Simulation summary

Within r²SCAN, orthorhombic NaSnH (Ama2, No. 40) is found to have a unit cell volume of 260.9 Å³, a number of atoms in the cell of 12 and a volume per atom of 21.74 Å³. Within PET-MAD-S 1.6+D3(BJ) (machine-learned potential), M'-type lutetium tantalate is found to have a unit cell volume of 140.1 Å³ and a number of formula units Z of 2. Within PBE, rhombohedral PdAu2In3 (R3m, No. 160) is found to have a unit cell volume (hexagonal axes, 18 atoms) of 414.5 Å³. hexagonal magnesium diboride was studied in r²SCAN, where its unit cell volume (Z = 1) equals 28.65 Å³ and its volume per atom equals 9.550 Å³. Within HSE06, tetragonal ZnNi2In (P4/mmm, No. 123) is found to have a unit cell volume of 54.25 Å³ and a number of atoms in the cell of 4. trigonal TiPd2O6 (P-31m, No. 162) was studied in r²SCAN, where its unit cell volume (9 atoms) equals 93.42 Å³. Within LDA, monoclinic Ga2AlNAs2 (Cm, No. 8) is found to have a unit cell volume (12 atoms) of 213.3 Å³. Within r2SCAN+rVV10, monoclinic Ca3Si8P8Cl6 (C2, No. 5) is found to have a unit cell volume of 1214 Å³ and a number of atoms in the cell of 50. Within LDA, rhombohedral zirconium ditelluride (R-3m, No. 166) is found to have a unit cell volume (hexagonal axes, Z = 3) of 264.2 Å³. Within MACE-MPA-0 (machine-learned potential), HfZr2GeO8 (Cmm2) is found to have a unit cell volume of 294.0 Å³ and a number of formula units Z of 2. tetragonal SmCoSi (P4/nmm, No. 129) was studied in PET-OMat-S (machine-learned potential), where its unit cell volume equals 111.1 Å³, its number of atoms in the cell equals 6 and its volume per atom equals 18.51 Å³. hexagonal NiCoGe (P63/mmc, No. 194) was studied in PBEsol, where its unit cell volume equals 67.58 Å³ and its number of formula units Z equals 2. cubic titanium disulfide (Fm-3m, No. 225) was studied in PW91, where its unit cell volume (Z = 4) equals 215.2 Å³ and its volume per atom equals 17.93 Å³. Within HSE06, rhombohedral yttrium oxide (R-3c, No. 167) is found to have a unit cell volume (hexagonal axes) of 434.4 Å³ and a number of formula units Z of 6. Within SevenNet-l3i5 (machine-learned potential), monoclinic AlGaAs2 (Cm, No. 8) is found to have a unit cell volume of 189.7 Å³ and a number of formula units Z of 2. Within r²SCAN, cubic Mg3ScO4 (Pm-3m, No. 221) is found to have a unit cell volume (Z = 1) of 80.72 Å³ and a volume per atom of 10.09 Å³. tetragonal ordered W0.75Mo0.25O3 (P4, No. 75) was studied in PET-OMAD-S (machine-learned potential), where its unit cell volume equals 218.0 Å³ and its number of atoms in the cell equals 16. Within PET-OMAD-S (machine-learned potential), matlockite-type SrFBr (P4/nmm, No. 129) is found to have a unit cell volume of 127.4 Å³, a number of formula units Z of 2 and a volume per atom of 21.23 Å³. Within PET-OMAD-S (machine-learned potential), hexagonal RhAl3 (P-6m2, No. 187) is found to have a unit cell volume (4 atoms) of 60.80 Å³. Within r2SCAN+rVV10, KNa2TlCl6 (R3) is found to have a unit cell volume (hexagonal axes) of 810.3 Å³, a number of formula units Z of 3 and a volume per atom of 27.01 Å³. Within revPBE, orthorhombic manganese phosphide (Pnma, No. 62) is found to have a unit cell volume of 98.42 Å³ and a number of formula units Z of 4. orthorhombic Cs2HfO3 (Cmce, No. 64) was studied in r²SCAN, where its unit cell volume equals 1183 Å³ and its number of atoms in the cell equals 48. tetragonal Ta2Nb3Mo2 (I4/mmm, No. 139) was studied in r²SCAN, where its unit cell volume equals 241.1 Å³ and its number of formula units Z equals 2. rhombohedral PbSnSTe (R3m, No. 160) was studied in PBEsol, where its unit cell volume (hexagonal axes) equals 336.0 Å³ and its number of atoms in the cell equals 12.